{"formula": "MnP-type vanadium(II) sulfide", "case": "-2.4% biaxial strain in the (010) plane, other dimensions held", "xc": "PBEsol+DMFT", "highest long-lived on-site d-electron moment in the paramagnetic (PM) phase [μB]": 0.370, "largest equal-time local magnetic moment of any d shell [μB]": 1.868, "mass enhancement factor": 1.460}
{"formula": "LaCuO₃ (lanthanum copper oxide)", "sg": "R3̄c", "case": "-1% uniaxial strain along [11-20]", "xc": "PBEsol+DMFT", "highest long-lived on-site d-electron moment in the paramagnetic (PM) phase [μB]": 0.111, "largest equal-time local magnetic moment of any d shell [μB]": 0.942, "mass enhancement factor": 1.325}